Computed values

1. Mg₅Pd₅Sb in R3m, No. 160: r2SCAN+rVV10 total spin moment 0.00 μB per formula unit
2. CuTaWO7 in P21: r2SCAN+rVV10 (remark: the magnetic order is undecided) magnetic moment 0.5 μB/formula unit
3. NaLiZnCl₄ in I4̄, No. 82: r2SCANh total spin moment 0.00 μB/formula unit
4. Fe₂ZnSi in P4/mmm, No. 123: PBEsol+SOC (remark: another spin order may be lower) magnetic moment per formula unit 1.35 μB